DFT results

Formula  Space group  Functional  Cohesive energy [eV per atom]
rhombohedral antimony arsenide  #160  r2SCAN+rVV10  2.94